{"compound": "rhombohedral Zr2WTi3", "space_group": "R-3m", "method": "PBEsol+DMFT", "Sommerfeld constant [mJ/(mol K²)]": 24.888}
{"compound": "TiWCSi", "space_group": "R3m", "system": "+1.2% biaxial strain in the (0001) plane", "method": "PBEsol+DMFT", "Sommerfeld constant [mJ/(mol K²)]": 7.396}
{"compound": "CoCu", "space_group": "Pm-3m", "method": "PBEsol+DMFT", "Sommerfeld constant [mJ/(mol K²)]": 44.14}
{"compound": "trigonal Nb2C", "space_group": "P-3m1", "method": "PBEsol+DMFT", "Sommerfeld constant [mJ/(mol K²)]": 2.940, "expt.": "Nb2C (orthorhombic): Sommerfeld coefficient 0.84 mJ/(mol K²) (low-temperature specific heat)"}
{"compound": "orthorhombic VFeRhPt", "space_group": "Pmmm", "system": "+0.5% uniaxial strain along [001]", "method": "PBEsol+DMFT", "Sommerfeld constant [mJ/(mol K²)]": 32.604}
{"compound": "TiNiCuAl", "space_group": "F-43m", "method": "PBEsol+DMFT", "Sommerfeld constant [mJ/(mol K²)]": 5.496}
{"compound": "CrCoIr2", "space_group": "P4/mmm", "method": "PBEsol+DMFT", "Sommerfeld constant [mJ/(mol K²)]": 23.020}
{"compound": "SrCaNb2O6", "space_group": "Pmn21", "system": "+1.5% uniaxial strain along [010]", "method": "PBEsol+DMFT", "Sommerfeld constant [mJ/(mol K²)]": 12.36}
{"compound": "trigonal RuRh4Ni5", "space_group": "P3m1", "system": "+0.75% biaxial strain in the (0001) plane", "method": "PBEsol+DMFT", "Sommerfeld constant [mJ/(mol K²)]": 71.34}
{"compound": "MoSi2-type Ti2Pd(101) surface", "system": "8.8 Å film", "method": "PBEsol+DMFT", "Sommerfeld constant [mJ/(mol K²)]": 10.299}
{"compound": "tetragonal Co4Rh", "space_group": "I4/m", "method": "PBEsol+DMFT", "Sommerfeld constant [mJ/(mol K²)]": 65.65}
{"compound": "monoclinic PdCuBr6", "space_group": "C2/m", "system": "two-dimensional (2D) nanosheet, 2 layers", "method": "PBEsol+DMFT", "Sommerfeld constant [mJ/(mol K²)]": 21.592}
{"compound": "Mo2Si", "space_group": "P-31m", "method": "PBEsol+DMFT", "Sommerfeld constant [mJ/(mol K²)]": 3.117}
{"compound": "orthorhombic NbNi2", "space_group": "Immm", "method": "PBEsol+DMFT", "Sommerfeld constant [mJ/(mol K²)]": 6.564}
{"compound": "CoIrAl", "space_group": "F-43m", "method": "PBEsol+DMFT", "Sommerfeld constant [mJ/(mol K²)]": 60.96}
{"compound": "trigonal Co2Ga2Se5", "space_group": "P-3m1", "system": "on the lattice of Mn2Ga2Se5", "method": "PBEsol+DMFT", "Sommerfeld constant [mJ/(mol K²)]": 46.188}